Simulation summary

- rhombohedral I$_{8}$In$_{3}$K$_{3}$Sr [R-3m, No. 166]: r2SCAN+rVV10 unit cell volume (hexagonal axes, Z = 3) 2017 Å³
- C15 HfMo$_{2}$: DFT-r2SCAN unit cell volume 430.6 Å³, number of formula units Z 8
- BaCu2S2 [P42/m]: DFT-r2SCAN unit cell volume 248.8 Å³, number of formula units Z 2
- K3Ta3O6(BO3)2 [P-62m]: DFT-r2SCAN unit cell volume 262.0 Å³, number of atoms in the cell 20
- Sn2Ge2SSe3 [R3m]: DFT-HSE06 unit cell volume (hexagonal axes) 599.1 Å³, number of formula units Z 3
- monoclinic N$_{5}$Sc$_{3}$Y$_{2}$ [C2/m, No. 12]: DFT-PBEsol unit cell volume 249.4 Å³, number of formula units Z 2
- tetragonal Pd$_{12}$WZn$_{3}$ [P4/mmm, No. 123]: DFT-r2SCAN unit cell volume (Z = 1) 234.1 Å³
- Ra2ScPaO6 [Fm-3m]: r2SCAN+rVV10 unit cell volume (40 atoms) 638.0 Å³
- Fe7Si4O16 [P1]: r2SCAN+U unit cell volume (27 atoms) 300.5 Å³
- Hg3S2Te [C2]: rVV10 unit cell volume 336.4 Å³, number of formula units Z 2, volume per atom 28.04 Å³
- rhombohedral CoO$_{3}$Ti [R3c, No. 161]: r2SCAN+U unit cell volume (hexagonal axes, 30 atoms) 309.0 Å³
- α-quartz GeO$_{2}$: PET-MAD-S 1.6 (machine-learned potential) unit cell volume (Z = 3) 123.2 Å³, volume per atom 13.69 Å³